Calculated properties

Nb6Si2O11 (P-3m1) was studied in r2SCAN, where its total spin moment per formula unit equals 0.00 μB.